formula & space group & system & method & remark & result \\
\hline
LaVF$_{7}$ & No. 14 & - & r2SCAN+U+rVV10 & - & ΔH$_{f}$ -3.66 eV/atom \\
GdBi$_{31}$O$_{16}$Se$_{32}$ & No. 1 & - & HSE06 & - & calculated band-gap energy 1.05 eV \\
Mg$_{2}$CoN$_{2}$ & No. 12 & - & r²SCAN & - & bulk/shear modulus ratio 1.74; speed of longitudinal sound waves 6.92 km/s; speed of sound (transverse waves) 3.95 km/s; mean sound speed 4.39 km/s; θ$_{D}$ 575 K; minimal lattice thermal conductivity (k$_{min}$) 1.6 W/m-K \\
Co2NiSn2 & R3m & - & AM05 & doubtful: it includes the strain energy of another functional's geometry & ΔH$_{f}$ 0.07 eV/atom \\
Zn$_{2}$Ge$_{2}$As$_{3}$P & No. 5 & Li$_\text{Zn}$ center & DD-RSH-CAM & - & (0/1-) defect level above the top of the valence band 0.02 eV; (0/1-) defect level below the bottom of the conduction band 1.45 eV \\
Sc$_{4}$Si$_{3}$GeO$_{14}$ & No. 166 & - & rigid-ion Morse (force field) & doubtful: it relaxed to a cell whose proportions differ from the given one's by over 8% & V/N 10.0 Å^3/atom \\
RbF3 & P212121 & - & r²SCAN & - & V/N 18.1 Å^3/atom \\
BaTi(AsO$_{4}$)$_{2}$ & No. 147 & - & r²SCAN & - & C15 1.8 GPa \\
TlCmS2 & R-3m & - & r2SCAN+rVV10 & - & largest spin magnetic moment in an atom-centered sphere 6.68 Bohr magnetons \\
CsSm$_{2}$Ag$_{3}$Te$_{5}$ & No. 63 & - & r2SCAN+rVV10 & - & hole effective mass along a 0.18 m_0; hole effective mass along the c axis 0.61 m_0; m*$_{h}$,b 1.4 m_0 \\
Ba$_{2}$MgCu$_{3}$As$_{4}$ & No. 115 & - & r²SCAN & - & intensity reflection coefficient at 450 nm 37 %; intensity reflection coefficient at 550 nm 34 %; intensity reflection coefficient at 633 nm 30 %; intensity reflection coefficient at 650 nm 29 % \\
ordered W$_{0.5}$Mo$_{0.5}$S$_{2}$ & No. 164 & - & r2SCAN+rVV10 & - & ΔE$_{hull}$ 0.0 meV atom⁻¹; cohesive energy per atom 5.40 eV/atom; volumetric mass density 6.24 g/cm3; ΔE$_{f}$ with SOC -0.941 eV/atom \\
AlNi$_{2}$Cu$_{3}$ & No. 191 & - & HSE12s & - & bulk modulus B 132 GPa \\
K$_{2}$ZrTiO$_{5}$ & No. 36 & - & r2SCAN shifted to the HSE06 gap & - & static refractive index n(0) 1.85; ion-clamped dielectric constant 3.43; optical constant n at 589 nm 1.89; optical birefringence (λ → ∞) 0.016; Δn(589 nm) 0.022; Abbe number V$_{d}$ 35 \\
BaMg4Ag2 & P42/mnm & - & r²SCAN & - & average Ba Bader charge 1.17 e; average Mg Bader charge 1.07 e; average Ag Bader charge -2.72 e \\
Na$_{9}$GdSi$_{4}$S$_{12}$ & No. 5 & - & r²SCAN & - & electric field gradient V$_{zz}$ at Gd -4.63 ×10²¹ V/m²; η of the EFG at Gd 0.02; abs(C$_{Q}$) for Gd 142 MHz; highest ν$_{NQR}$(Gd) 71.0 MHz \\
Cu2CdGeTe3Se & Cm & - & r²SCAN & - & net magnetic moment μ 0.00 μB per atom \\
LaMg$_{2}$MnGaP$_{4}$ & No. 14 & - & r2SCAN+rVV10 & - & largest site-resolved magnetic moment 3.82 Bohr magnetons; J$_{s}$ 0.00 T; min(E$_{non}$-FM) − E$_{FM}$ -146 meV per magnetic atom \\
NaAg$_{2}$Br$_{4}$ & No. 74 & - & r2SCAN+rVV10 & - & calculated band-gap energy 0.00 eV \\
o-Fe$_{3}$B & - & - & G0W0 from PBEsol & - & PBEsol+G0W0 quasiparticle lifetime of electrons 2 eV above the Fermi level 3.0 fs; PBEsol+G₀W₀ inelastic mean free path (IMFP) of 2 eV electrons 0.6 nm; PBEsol+G₀W₀ inelastic mean free path (IMFP) of 5 eV electrons 0.4 nm; hole lifetime at 2 eV (G0W0 on PBEsol) 3.1 fs; inelastic mean free path λ$_{h}$ for holes at 2 eV from one-shot GW with a PBEsol starting point 0.3 nm; majority/minority spin ratio of the hot-electron mean free path at 2 eV from one-shot GW on top of PBEsol 11.4 \\
InP$_{2}$S$_{6}$ & No. 146 & - & r2SCAN+rVV10 & - & ΔH$_{f}$ -0.34 eV/atom \\
Cd$_{4}$SnGeO$_{8}$ & No. 12 & +1.5% biaxial strain in the (010) plane, other dimensions held & r²SCAN & without LO-TO splitting & highest Γ-point phonon frequency 613 cm⁻¹ \\
Zr$_{4}$FeN$_{2}$ & No. 63 & - & r²SCAN & - & bulk modulus B 174 GPa \\
Pt3Cu & Cmmm & interstitial Ni & r²SCAN & - & binding energy of a single interstitial Ni atom -2.59 eV; effective volume of one added nickel atom 13.0 Å3; change in total magnetization of the cell upon insertion of one Ni atom 1.83 Bohr magnetons \\